First-principles data

## YScMg4Zn2 [P-4m2]
r2SCAN meta-GGA results
unit cell volume: 165.1 Å³
number of formula units Z: 1

## ordered Ag3In0.5Al0.5 [R-3]
MACE-MPA-0 (machine-learned potential) results
unit-cell volume (hexagonal axes, 24 atoms): 455.8 Å³

## CdHg3STe3 [Pmm2]
MACE-MPA-0 (machine-learned potential) results
unit-cell volume: 275.0 Å³
number of formula units Z: 1

## NaGaO2 [I-42d]
DFT-LDA results
cell volume V: 203.1 Å³
number of atoms in the cell: 16

## ZrSi [C2/c]
PET-OMAD-S (machine-learned potential) results
volume of the conventional unit cell: 138.3 Å³
number of atoms in the cell: 8
volume per atom: 17.28 Å³

## Ca2NiZn [R3m]
r²SCAN+rVV10 results
unit cell volume (hexagonal axes, 12 atoms): 316.1 Å³

## Ba2FeTaO6 [Fm-3m]
DFT (PBEsol) results
remark: not the ground state
cell volume: 526.3 Å³
number of atoms in the cell: 40

## RuRhCo6 [Pmm2]
DFT (PBEsol) results
unit-cell volume: 89.95 Å³
number of formula units Z: 1
volume per atom: 11.24 Å³